Formula & Symmetry & Theory & Remark & Result \\
\hline
LaPt2SnSi & P4/nmm & DFT (r2SCAN) & - & elastic constant (C11) 191 GPa; elastic constant (C12) 77.3 GPa; elastic constant (C13) 121 GPa; elastic constant (C33) 171 GPa; elastic constant (C44) 51.2 GPa; elastic constant (C66) 34.6 GPa \\
CaMg$_{4}$Ga$_{2}$ & Cmmm, no. 65 & DFT (r2SCAN) & - & elastic constant (C44) 33.1 GPa; elastic constant (C55) 31.3 GPa; elastic constant (C66) 29.4 GPa \\
Sn$_{3}$Sb$_{4}$ & P-43m, no. 215 & r2SCAN+rVV10 & - & elastic constant (C11) 52.4 GPa; elastic constant (C12) 25.7 GPa; elastic constant (C44) 22.4 GPa \\
Sr$_{2}$AlSi & Amm2, no. 38 & DFT (r2SCAN) & - & elastic constant (C11) 96.2 GPa; elastic constant (C12) 18.9 GPa; elastic constant (C13) 18.8 GPa; elastic constant (C22) 69.2 GPa; elastic constant (C23) 22.4 GPa; elastic constant (C33) 63.4 GPa \\
Y$_{4}$Ni$_{3}$RuSi$_{4}$ & P-4m2, no. 115 & DFT (r2SCAN) & - & elastic constant (C11) 192 GPa; elastic constant (C12) 61.0 GPa; elastic constant (C13) 79.1 GPa; elastic constant (C33) 114 GPa; elastic constant (C44) 63.5 GPa; elastic constant (C66) 92.6 GPa \\
SrHf(PO$_{4}$)$_{2}$ & C2/m, no. 12 & DFT (r2SCAN) & - & elastic constant (C44) 59.8 GPa; elastic constant (C55) 38.2 GPa; elastic constant (C66) 42.9 GPa; elastic constant (C15) -16.0 GPa; elastic constant (C25) -23.7 GPa; elastic constant (C35) -9.8 GPa \\
Ca3Ni2 & Cmmm & DFT (r2SCAN) & - & elastic constant (C11) 68.9 GPa; elastic constant (C12) 22.3 GPa; elastic constant (C13) 18.5 GPa; elastic constant (C22) 41.5 GPa; elastic constant (C23) 26.8 GPa; elastic constant (C33) 58.8 GPa \\
La5Co2In & Immm & DFT (r2SCAN) & elastically unstable & elastic constant (C44) -12.2 GPa; elastic constant (C55) 23.1 GPa; elastic constant (C66) -14.7 GPa \\
Cu$_{3}$TaNbO$_{8}$ & P1, no. 1 & DFT (r2SCAN) & - & elastic constant (C45) -0.7 GPa; elastic constant (C46) -21.1 GPa; elastic constant (C56) 6.2 GPa \\
IrHfBa$_{2}$O$_{6}$ & Fm$\bar{3}$m, no. 225 & DFT (r2SCAN) & - & elastic constant (C11) 329 GPa; elastic constant (C12) 110 GPa; elastic constant (C44) 80.6 GPa \\
Y$_{3}$Zn$_{3}$Si$_{2}$ & Cmcm, no. 63 & DFT (r2SCAN) & - & elastic constant (C44) 50.0 GPa; elastic constant (C55) 68.9 GPa; elastic constant (C66) 55.0 GPa \\
jokokuite (MnSO$_{4}$·5H$_{2}$O) & - & r2SCAN+U+rVV10 & - & elastic constant (C44) 12.8 GPa; elastic constant (C55) 19.7 GPa; elastic constant (C66) 17.4 GPa; elastic constant (C14) 0.1 GPa; elastic constant (C15) -0.1 GPa; elastic constant (C16) 2.2 GPa \\
Ca$_{3}$Mg$_{2}$Ni$_{13}$ & R-3m, no. 166 & DFT (r2SCAN) & - & elastic constant (C11) 203 GPa; elastic constant (C12) 83.6 GPa; elastic constant (C13) 75.3 GPa; elastic constant (C33) 212 GPa; elastic constant (C44) 59.0 GPa; elastic constant (C14) -11.6 GPa \\
Y4Cu6MnS10 & P-1 & DFT (r2SCAN) & - & elastic constant (C45) -2.7 GPa; elastic constant (C46) -5.5 GPa; elastic constant (C56) 2.8 GPa \\
Ti$_{2}$TaIr & Ama2, no. 40 & DFT (r2SCAN) & - & elastic constant (C44) 102 GPa; elastic constant (C55) 59.6 GPa; elastic constant (C66) 61.0 GPa \\
LaPdGa$_{2}$Si & Imm2, no. 44 & DFT (r2SCAN) & - & elastic constant (C66) 45.6 GPa \\
CrZr$_{2}$Se$_{4}$ & C2/m, no. 12 & DFT (r2SCAN) & - & elastic constant (C44) 49.3 GPa; elastic constant (C55) 45.3 GPa; elastic constant (C66) 26.3 GPa; elastic constant (C15) -7.2 GPa; elastic constant (C25) 4.2 GPa; elastic constant (C35) 1.3 GPa \\
ordered GaSb$_{0.5}$P$_{0.5}$ & P-4m2, no. 115 & r2SCAN+rVV10 and r2SCAN & - & elastic constant (C11) 136 GPa; elastic constant (C12) 22.9 GPa; elastic constant (C13) 48.6 GPa; elastic constant (C33) 113 GPa; elastic constant (C44) 53.2 GPa; elastic constant (C66) 30.8 GPa \\
BaZr(PO$_{4}$)$_{2}$ & P-3, no. 147 & DFT (r2SCAN) & - & elastic constant (C15) -2.2 GPa \\
C$_{16}$H$_{20}$Gd$_{2}$O$_{20}$S$_{2}$ & P-1, no. 2 & r2SCAN+rVV10 & - & elastic constant (C44) 16.1 GPa; elastic constant (C55) 7.5 GPa; elastic constant (C66) 15.8 GPa; elastic constant (C14) 4.2 GPa; elastic constant (C15) 2.8 GPa; elastic constant (C16) -1.5 GPa \\
C$_{13}$H$_{20}$Br$_{2}$O$_{5}$ & P1, no. 1 & r2SCAN+rVV10 & - & elastic constant (C24) 1.5 GPa; elastic constant (C25) -1.8 GPa; elastic constant (C26) -2.0 GPa; elastic constant (C34) -3.7 GPa; elastic constant (C35) 1.0 GPa; elastic constant (C36) 0.9 GPa \\
Mg2CdTeSe2 & Cmc21 & r2SCAN+rVV10 and r2SCAN & - & elastic constant (C11) 68.4 GPa; elastic constant (C12) 39.7 GPa; elastic constant (C13) 33.7 GPa; elastic constant (C22) 67.6 GPa; elastic constant (C23) 33.3 GPa; elastic constant (C33) 77.3 GPa \\
Au7Zn3 & C2/m & DFT (r2SCAN) & - & elastic constant (C44) 18.4 GPa; elastic constant (C55) 10.3 GPa; elastic constant (C66) 24.3 GPa; elastic constant (C15) 2.3 GPa; elastic constant (C25) 1.0 GPa; elastic constant (C35) -12.4 GPa \\
ErAgGe & P-62m & DFT (r2SCAN) & - & elastic constant (C11) 166 GPa; elastic constant (C12) 53.1 GPa; elastic constant (C13) 63.5 GPa; elastic constant (C33) 168 GPa; elastic constant (C44) 66.7 GPa \\
V$_{2}$W$_{4}$Mo$_{3}$ & P-3m1, no. 164 & DFT (r2SCAN) & - & elastic constant (C11) 436 GPa; elastic constant (C12) 190 GPa; elastic constant (C13) 208 GPa; elastic constant (C33) 423 GPa; elastic constant (C44) 140 GPa; elastic constant (C14) -24.7 GPa \\
Zr$_{2}$B & C2/m, no. 12 & DFT (r2SCAN) & - & elastic constant (C11) 240 GPa; elastic constant (C12) 63.6 GPa; elastic constant (C13) 73.0 GPa; elastic constant (C22) 277 GPa; elastic constant (C23) 79.5 GPa; elastic constant (C33) 202 GPa \\
ordered Ba$_{1.5}$Sr$_{0.5}$ZnWO$_{6}$ & R3m, no. 160 & DFT (r2SCAN) & - & elastic constant (C11) 247 GPa; elastic constant (C12) 102 GPa; elastic constant (C13) 86.2 GPa; elastic constant (C33) 263 GPa; elastic constant (C44) 55.9 GPa; elastic constant (C14) -22.1 GPa \\
Y3Ir2CuAl3 & P-62m & DFT (r2SCAN) & - & elastic constant (C11) 163 GPa; elastic constant (C12) 91.1 GPa; elastic constant (C13) 88.6 GPa; elastic constant (C33) 173 GPa; elastic constant (C44) 66.3 GPa \\
Fe$_{3}$Cr$_{2}$Sb(PO$_{4}$)$_{6}$ & P1, no. 1 & r2SCAN+U & - & elastic constant (C24) 11.5 GPa; elastic constant (C25) -0.9 GPa; elastic constant (C26) 22.9 GPa; elastic constant (C34) 11.0 GPa; elastic constant (C35) -17.6 GPa; elastic constant (C36) 7.2 GPa \\
C$_{14}$H$_{28}$Eu$_{2}$N$_{4}$O$_{24}$ & P-1, no. 2 & r2SCAN+rVV10 & - & elastic constant (C44) 13.6 GPa; elastic constant (C55) 15.6 GPa; elastic constant (C66) 10.1 GPa; elastic constant (C14) -1.4 GPa; elastic constant (C15) 2.2 GPa; elastic constant (C16) -1.1 GPa \\
Ag$_{3}$ZnF$_{6}$ & P2$_{1}$/c, no. 14 & DFT (r2SCAN) & - & elastic constant (C44) 18.6 GPa; elastic constant (C55) 11.8 GPa; elastic constant (C66) 24.0 GPa; elastic constant (C15) 10.4 GPa; elastic constant (C25) 7.2 GPa; elastic constant (C35) -1.5 GPa \\
Ca$_{4}$PdAgAu$_{2}$ & R-3m, no. 166 & DFT (r2SCAN) & - & elastic constant (C11) 80.3 GPa; elastic constant (C12) 38.3 GPa; elastic constant (C13) 35.5 GPa; elastic constant (C33) 87.0 GPa; elastic constant (C44) 19.8 GPa; elastic constant (C14) -2.2 GPa \\